Calculated properties

1. Nb4GaSiC2 (P-6m2, #187): r²SCAN color coordinate L* 76, CIELAB a* 3, CIELAB b* 0.00, chroma in the CIE L*a*b* colour space 3
2. CsCo2As2 (I4/mmm): r²SCAN color coordinate L* 69, CIELAB a* 8, CIELAB b* 3, chroma in the CIE L*a*b* colour space 9
3. La4Pd3Cu (Pmm2, #25): r²SCAN color coordinate L* 75, CIELAB a* 0.00, CIELAB b* 9, chroma in the CIE L*a*b* colour space 9
4. ordered ScAs0.2P0.8 (I4/m, #87): r²SCAN color coordinate L* 70, CIELAB a* 0.00, CIELAB b* 2, chroma in the CIE L*a*b* colour space 2
5. Zr6NbRh5 (Immm, #71): r²SCAN color coordinate L* 80, CIELAB a* 2, CIELAB b* 5, chroma in the CIE L*a*b* colour space 5
6. SrRhCuAs2 (I-4m2, #119): r²SCAN color coordinate L* 71, CIELAB a* 8, CIELAB b* 11, chroma in the CIE L*a*b* colour space 13
7. Zr4Rh7Si6 (Im-3m): r²SCAN color coordinate L* 76, CIELAB a* 1, CIELAB b* -2, chroma in the CIE L*a*b* colour space 2
8. SrAg4Ga (Cmmm): r²SCAN color coordinate L* 88, CIELAB a* 1, CIELAB b* 6, chroma in the CIE L*a*b* colour space 6